Computed values

At the r2SCAN+rVV10 level, the ZrO2-terminated BaZrO3 (001)–Cr (110) interface (remark: this method failed a lab check: a work of adhesion's change between two substrates) shows a work of separation of 1.64 J/m², a work of adhesion (at most twice the metal's surface energy) of 1.64 J/m² and a contact angle of 119 degrees.
According to r2SCAN+rVV10, P63mc CdSe(10-10) on P42/nmc HfO2(101), fit 3 has a work of separation of 0.510 J/m², a shortest distance across of 2.23 Å and an interface dipole of 0.358 eV.